First-principles data

Sc$_{2}$CuAl$_{3}$ (space group Pmm2, no. 25) was studied in r2SCAN, where its 3d-projected local density of states at the Fermi level per eV per scandium atom equals 1.08, its 3d-projected local density of states at the Fermi level per eV per copper atom equals 0.14 and its 3p-projected local density of states at the Fermi level per eV per aluminum atom equals 0.28.

Within r2SCAN, Ba$_{2}$Mg$_{3}$Zn$_{6}$ (space group Cmmm, no. 65) is found to have a 5d-projected local density of states at the Fermi level per eV per barium atom of 1.16 and a 3d-projected local density of states at the Fermi level per eV per zinc atom of 0.006.

Within r2SCAN+rVV10, AlTa3Te6 (space group Pnma) is found to have a 3p-projected local density of states at the Fermi level per eV per aluminum atom of 0.096, a 5d-projected local density of states at the Fermi level per eV per tantalum atom of 1.12, a 5s-projected local density of states at the Fermi level per eV per tellurium atom of 0.009 and a 5p-projected local density of states at the Fermi level per eV per tellurium atom of 0.19.

Within r2SCAN, Ag$_{12}$Te$_{6}$Se (space group R$\bar{3}$, no. 148) is found to have a 4d-projected local density of states at the Fermi level per eV per silver atom of 0.14, a 5s-projected local density of states at the Fermi level per eV per tellurium atom of 0.006, a 5p-projected local density of states at the Fermi level per eV per tellurium atom of 0.93 and a 4p-projected local density of states at the Fermi level per eV per selenium atom of 0.96.

Within r2SCAN, Y$_{3}$Mg$_{3}$CuGa$_{2}$ (space group P$\bar{6}$2m, no. 189) is found to have a 4d-projected local density of states at the Fermi level per eV per yttrium atom of 0.65, a 3d-projected local density of states at the Fermi level per eV per copper atom of 0.039, a 4s-projected local density of states at the Fermi level per eV per gallium atom of 0.008 and a 4p-projected local density of states at the Fermi level per eV per gallium atom of 0.38.

Within r2SCAN, MnFe$_{2}$CoP$_{2}$ (space group Pmc2$_{1}$, no. 26) is found to have a 3d-projected local density of states at the Fermi level per eV per manganese atom of 0.16, a 3d-projected local density of states at the Fermi level per eV per iron atom of 0.26, a 3d-projected local density of states at the Fermi level per eV per cobalt atom of 0.19 and a 3p-projected local density of states at the Fermi level per eV per phosphorus atom of 0.035.

Cu$_{12}$Au$_{3}$Zn (space group P4/mmm, no. 123) was studied in r2SCAN, where its 3d-projected local density of states at the Fermi level per eV per copper atom equals 0.095, its 5d-projected local density of states at the Fermi level per eV per gold atom equals 0.090 and its 3d-projected local density of states at the Fermi level per eV per zinc atom equals 0.010.

W$_{2}$Mo$_{3}$Si$_{3}$ (space group Ibam, no. 72) was studied in r2SCAN, where its 5d-projected local density of states at the Fermi level per eV per tungsten atom equals 0.64, its 4d-projected local density of states at the Fermi level per eV per molybdenum atom equals 0.69 and its 3p-projected local density of states at the Fermi level per eV per silicon atom equals 0.063.